* CrN₂ in #187, absolute temperature 300 K: r2SCAN lattice thermal conductivity (a) 180 W/(m K), lattice thermal conductivity (b) 180 W/(m K), lattice thermal conductivity (c) 240 W/(m K)